Calculated properties

According to r²SCAN+U, tetragonal NiMgO2 [#123] has an energy above hull (E_hull) of 0.0 meV atom⁻¹ and a crystal density of 5.20 g cm⁻³.